Calculated properties

Task: estimate the r2SCAN+rVV10 result for CuAsO4 (space group #12) (for T = 600 K).
Answer: median phonon group velocity (heat-carrying modes, minimum-κ direction) 1.2 km/s and median lifetime of phonons carrying heat along the worst-conducting direction 6.3 ps

Q: What does r2SCAN+rVV10 give for Nb2NiSe2S4 (space group #12) (for T = 600 K)?
A: The median velocity of phonons carrying heat along the best-conducting direction is 2.8 km/s and the median phonon lifetime (heat-carrying modes, κ_max direction) is 9.0 ps.

Q: What does DFT (r2SCAN) give for Pb2(BO3)Br (space group #150) (for T = 300 K)?
A: The median velocity of the phonons responsible for heat conduction is 1.4 km/s.

Task: estimate the r2SCAN+rVV10 result for La2Hf2O5Te2 (space group #139) (for T = 300 K).
Answer: median phonon group velocity (heat-carrying modes, minimum-κ direction) 1.8 km/s and median lifetime of phonons carrying heat along the worst-conducting direction 46 ps

Task: estimate the r2SCAN+rVV10 result for SbAsP2 (space group Cm) (at 600 K).
Answer: median phonon group velocity (heat-carrying modes, minimum-κ direction) 1.4 km/s and median lifetime of phonons carrying heat along the worst-conducting direction 20 ps

Q: What does DFT (r2SCAN) give for AgAsS (space group #62) (for T = 300 K)?
A: The median phonon group velocity (heat-carrying modes, minimum-κ direction) is 1.0 km/s and the median lifetime of phonons carrying heat along the worst-conducting direction is 10 ps.

Q: What does r2SCAN+rVV10 give for CrPSe2S2 (space group #12) (for T = 300 K)?
A: The median phonon group velocity (heat-carrying modes, minimum-κ direction) is 1.3 km/s and the median lifetime of phonons carrying heat along the worst-conducting direction is 49 ps.

Task: estimate the DFT (r2SCAN) result for LiTaO2 (space group P63/mmc) (at 300 K).
Answer: median phonon group velocity (heat-carrying modes, minimum-κ direction) 3.4 km/s and median lifetime of phonons carrying heat along the worst-conducting direction 49 ps